Simulation summary

O on S's site in rock-salt BaS in Fm-3m (in the growth that favours it most) was studied in r2SCAN+rVV10 with HSE06 band edges, where its defect formation energy at the valence band maximum (q = +2) equals 0.14 eV, its defect formation energy at the valence band maximum (q = +1) equals 0.45 eV and its defect formation energy at the valence band maximum (q = 0) equals 0.89 eV. A La-on-Sr substitution (La$_\text{Sr}$) in Sr$_2$TiO(PO$_4$)$_2$ in Cc (site 4a at 0 0.38 0.5, in the growth that favours it most) was studied in r2SCAN with HSE06 band edges (remark: further charges may be stable), where its defect formation energy at the valence band maximum (q = +1) equals -3.38 eV and its defect formation energy at the valence band maximum (q = 0) equals 0.11 eV. Interstitial In in In2AlAs3 in I-4m2 (in the growth that favours it most) was studied in r2SCAN+rVV10 with HSE06 band edges, where its defect formation energy at the valence band maximum (q = +1) equals 2.17 eV and its defect formation energy at the valence band maximum (q = 0) equals 3.28 eV. Within r2SCAN with HSE06 band edges, As on S's site in Nd10S19 in P42/n (site 8g at 0.08 0.61 0.75, in the growth that favours it most) (remark: further charges may be stable) is found to have a defect formation energy at the valence band maximum (q = +1) of 0.39 eV and a defect formation energy at the valence band maximum (q = -1) of 1.39 eV. Within r2SCAN with HSE06 band edges, Li on Ge's site in Li2SrGeS4 in I-42m (in the growth that favours it most) is found to have a defect formation energy at the valence band maximum (q = -3) of 8.15 eV. Within r2SCAN with HSE06 band edges, Ge vacancy in Ca3Ge2P4 in P21/c (site 4e at 0.21 0.63 0.03, in the growth that favours it most) is found to have a defect formation energy at the valence band maximum (q = +2) of 0.33 eV, a defect formation energy at the valence band maximum (q = 0) of 1.50 eV, a defect formation energy at the valence band maximum (q = -3) of 4.96 eV and a defect formation energy at the valence band maximum (q = -4) of 6.39 eV. N on S's site in GeSiS4 in I-4 (in the growth that favours it most) was studied in r2SCAN with HSE06 band edges, where its defect formation energy at the valence band maximum (q = +1) equals 2.65 eV, its defect formation energy at the valence band maximum (q = 0) equals 2.96 eV and its defect formation energy at the valence band maximum (q = -1) equals 4.15 eV. Within r2SCAN with HSE06 band edges, F on S's site in Ag2MgSiS4 in I-4 (in the growth that favours it most) is found to have a defect formation energy at the valence band maximum (q = +1) of 0.27 eV and a defect formation energy at the valence band maximum (q = -1) of 4.44 eV. A P-on-N substitution (P$_\text{N}$) in C$_{11}$H$_{10}$Cu$_2$I$_2$N$_2$S in P$\bar{1}$ (site 2i at 0.13 0.42 0.38, in equilibrium with the phases into which the crystal would decompose) was studied in r2SCAN+rVV10 with HSE06 band edges, where its defect formation energy at the valence band maximum (q = 0) equals -0.02 eV. Mg on Al's site in Al4SiO8 in C2/m (site 4i at 0.24 0 0.64, in the growth that favours it most) was studied in r2SCAN with HSE06 band edges (remark: further charges may be stable), where its defect formation energy at the valence band maximum (q = 0) equals 1.56 eV and its defect formation energy at the valence band maximum (q = -1) equals 3.20 eV. Within r2SCAN+rVV10 with HSE06 band edges, a F-on-Te substitution (F$_\text{Te}$) in AgMg$_2$AlTe$_4$ in I$\bar{4}$2m (in the growth that favours it most) is found to have a defect formation energy at the valence band maximum (q = +1) of 0.97 eV, a defect formation energy at the valence band maximum (q = 0) of 2.69 eV, a defect formation energy at the valence band maximum (q = -1) of 3.78 eV, a defect formation energy at the valence band maximum (q = -2) of 6.76 eV and a defect formation energy at the valence band maximum (q = -3) of 10.00 eV. Within r2SCAN+rVV10 with HSE06 band edges, In vacancy in CuMgInTe3 in Cm (in the growth that favours it most) is found to have a defect formation energy at the valence band maximum (q = -2) of 2.92 eV and a defect formation energy at the valence band maximum (q = -3) of 4.10 eV. A Sn interstitial (Sn$_\text{i}$) in Ba$_2$Sn$_3$O$_8$ in C2/m (in the growth that favours it most) was studied in r2SCAN with HSE06 band edges, where its defect formation energy at the valence band maximum (q = +4) equals -7.25 eV. Within r2SCAN with HSE06 band edges, an O interstitial (O$_\text{i}$) in La$_3$GaO$_6$ in Cmc2$_1$ (in the growth that favours it most) (remark: further charges may be stable) is found to have a defect formation energy at the valence band maximum (q = +2) of 0.31 eV, a defect formation energy at the valence band maximum (q = +1) of 1.10 eV, a defect formation energy at the valence band maximum (q = 0) of 2.04 eV, a defect formation energy at the valence band maximum (q = -1) of 4.48 eV and a defect formation energy at the valence band maximum (q = -2) of 6.77 eV. Within r2SCAN with HSE06 band edges, a vacancy on the Sr sublattice (V$_\text{Sr}$) in tetragonal perovskite SrSnO$_3$ (in the growth that favours it most) is found to have a defect formation energy at the valence band maximum (q = +2) of 3.58 eV, a defect formation energy at the valence band maximum (q = -1) of 5.01 eV and a defect formation energy at the valence band maximum (q = -2) of 6.29 eV. Within r2SCAN+rVV10 with HSE06 band edges, As vacancy in ZnInGeAs3 in Cm (site 2a at 0.51 0 0.23, in the growth that favours it most) (remark: further charges may be stable) is found to have a defect formation energy at the valence band maximum (q = +1) of 1.91 eV, a defect formation energy at the valence band maximum (q = 0) of 2.14 eV and a defect formation energy at the valence band maximum (q = -1) of 2.49 eV.